First-principles data

Compound & Space group & Case & Theory & Remark & Result \\
\hline
tetragonal AgInSiSe₄ & I4̄, No. 82 & 300 K & r²SCAN+rVV10 & - & percentage ratio of third-order to harmonic forces under classical thermal sampling 19; four-phonon percentage of the total scattering rate of heat-carrying phonons 16; tunnelling contribution as a percentage of thermal conductivity 3 \\
TiAlSe & P4/nmm & - & r²SCAN & - & electronic DOS in a window of about ±0.2 eV centered on the Fermi energy 0.623 states/eV per atom; G_Hill 47.96 GPa; E_Hill 124.2 GPa; elastic tensor component C11 147.5 GPa; elastic tensor component C12 117.5 GPa; elastic tensor component C13 58.71 GPa \\
rhombohedral Sb₂TeSe₂ & R3̄m, No. 166 & Te vacancy (V_Te) & r²SCAN+rVV10 with HSE06 band edges & further charges may be stable & trap level E_t − E_v (+2/0) 0.35 eV; trap depth E_c − E_t (+2/0) 0.38 eV \\
tetragonal MnNiPdAu & I4̄m2, No. 119 & - & r²SCAN & - & density 12 g/cm^3 \\